DFT results

compound & space group & functional & remark & result \\
\hline
Ni3SbSn2 & P6/mmm, No. 191 & GGA-PBEsol & - & unit cell volume (6 atoms) 101.2 Å³ \\
In2NP & P-6m2, No. 187 & PBE+D3(BJ) & - & unit cell volume 84.40 Å³; number of formula units Z 1 \\
spinel cadmium indium selenide & - & r2SCAN+rVV10 & - & unit cell volume (56 atoms) 1476 Å³ \\
IrAgNiAl9 & P4mm & LDA & - & unit cell volume (12 atoms) 173.5 Å³ \\
MnB4 & P21/c & r2SCAN+D4 & - & unit cell volume 142.8 Å³; number of atoms in the cell 20 \\
Ir3Ru & P63/mmc, No. 194 & r²SCAN & - & unit cell volume (Z = 2) 112.4 Å³; volume per atom 14.05 Å³ \\
Li3Te3Tl & Pm-3m, No. 221 & r²SCAN & - & unit cell volume (7 atoms) 215.8 Å³ \\
AuLiP2Sr2 & Pmm2, No. 25 & PET-MAD-S 1.6 (machine-learned potential) & - & unit cell volume 274.8 Å³; number of formula units Z 2 \\
Pd3Ga & Pm-3m & SevenNet-l3i5 (machine-learned potential) & - & unit cell volume (Z = 1) 60.68 Å³ \\
Br2Ca3Cl6Mg & C2/m, No. 12 & r2SCAN+rVV10 & - & unit cell volume 649.7 Å³; number of formula units Z 2 \\
In2Ga5P3As4 & R3m & PET-OMat-S (machine-learned potential) & - & unit cell volume (hexagonal axes, Z = 3) 1014 Å³ \\
AgAuNi3Sn & R3m, No. 160 & r2SCAN+rVV10 & - & unit cell volume (hexagonal axes) 264.2 Å³; number of atoms in the cell 18; volume per atom 14.68 Å³ \\
Co3CuMgY & R3m, No. 160 & GGA-PBEsol & - & unit cell volume (hexagonal axes) 252.8 Å³; number of atoms in the cell 18 \\
Na2P2PdPtS8 & Fmmm, No. 69 & SCAN+rVV10 & - & unit cell volume 1267 Å³; number of formula units Z 4; volume per atom 22.62 Å³ \\
SeSn2Te2 & Cmc21, No. 36 & SevenNet-l3i5 (machine-learned potential) & - & unit cell volume (Z = 4) 621.7 Å³ \\
Ni2Ge & Pnma & GGA-PBE & - & unit cell volume (12 atoms) 143.8 Å³ \\
bcc molybdenum & - & r²SCAN & - & unit cell volume 31.38 Å³; number of atoms in the cell 2; volume per atom 15.69 Å³ \\
Cs2Se3 & Cmc21, No. 36 & GGA-PBEsol & - & unit cell volume (20 atoms) 719.6 Å³ \\
I3KLiTl & P21/m, No. 11 & r2SCAN+rVV10 & - & unit cell volume 492.1 Å³; number of formula units Z 2 \\
ScAlN2 & Pna21 & GGA-PBE & - & unit cell volume (16 atoms) 197.5 Å³ \\
FeO6Sr2Ta & Fm-3m, No. 225 & PET-OMat-S (machine-learned potential) & not the ground state & unit cell volume (Z = 4) 500.5 Å³ \\
Ba8HfO24Zr7 & Pm-3m, No. 221 & r2SCAN0 & - & unit cell volume 584.4 Å³; number of formula units Z 1 \\
TaCoIr & P63/mmc & r²SCAN & - & unit cell volume 83.34 Å³; number of formula units Z 2 \\
Cl2NbP2Sb & P3m1, No. 156 & PBE+D3(BJ) & - & unit cell volume 128.4 Å³; number of atoms in the cell 6 \\